{"formula": "AlZr3Ti5WO20", "sg": "P-1", "xc": "DFT-r2SCAN", "mean atomic volume [A^3/atom]": 10.5}
{"formula": "La5SiTe4", "sg": "I4/m", "case": "Y substituting for La (next to 2 Si and 4 Te), 1 in 20", "xc": "r2SCAN+SOC", "DOS within ~0.4 eV of EF [states/eV per atom]": 0.536}
{"formula": "RbK2OBr", "sg": "P4/mmm", "xc": "DFT-HSE06", "calculated smallest direct band-gap energy Eg,dir [eV]": 1.88, "bandgap calculated with spin–orbit coupling (SOC) [eV]": 1.88}
{"formula": "CaMn2O(PO4)2", "sg": "Pnma", "xc": "r2SCAN+U", "avg. Bader charge (Ca) [e]": 1.68, "avg. Bader charge (Mn) [e]": 1.91, "avg. Bader charge (P) [e]": 3.88, "avg. Bader charge (O) [e]": -1.47}
{"formula": "CuSeO4·H2O", "sg": "P-1", "xc": "DFT-r2SCAN", "hole effective mass mh* at 9° from [010] [m_0]": 4.3, "hole eff. mass (9° from [101]) [m_0]": 13}
{"formula": "Sb3O4Cl", "sg": "P2/c", "xc": "DFT-r2SCAN", "formation energy per atom [eV per atom]": -1.37}
{"formula": "BaSr2Tc2O7", "sg": "I4/mmm", "xc": "DFT-r2SCAN", "shear elastic modulus [GPa]": 84, "modulus of elasticity [GPa]": 214}
{"formula": "ZrSi", "sg": "F-43m", "xc": "optPBE-vdW", "remark": "doubtful: the gap is so narrow that the bands may be crossed or inverted", "calculated band gap [eV]": 0.02, "experiment": "ZrSi (B27, Pnma): band gap 0 eV (metallic, no gap)"}
{"formula": "Fe2SiO4", "sg": "I-42d", "xc": "DFT-r2SCAN", "incompressibility [GPa]": 139, "experiment": "Fe2SiO4 (spinel, Fd-3m): bulk modulus 192 GPa (isothermal)"}
{"formula": "SrSeO3", "sg": "P21/m", "xc": "DFT-r2SCAN", "ν of the strongest IR band [cm⁻¹]": 724, "integrated intensity of the strongest infrared absorption band [km/mol]": 668, "total IR intensity [km/mol]": 2263, "frequency of the highest polar LO mode [cm⁻¹]": 823}
{"formula": "Ti2Cr", "sg": "I4/mmm", "xc": "DFT-r2SCAN", "Ti 3d partial density of states at the Fermi level per eV per Ti atom": 0.52, "Cr 3d partial density of states at the Fermi level per eV per Cr atom": 0.23}
{"formula": "Zr4RuBi2", "sg": "I4/mcm", "xc": "DFT-r2SCAN", "Fermi-level DOS including spin-orbit effects [per eV per atom]": 0.76}